First-principles data

[DFT (r2SCAN)] Eu3Y(PO4)4 (Cm), 151Eu Mössbauer spectrum: mean isomer shift δ with respect to EuF3 = 1.2 mm/s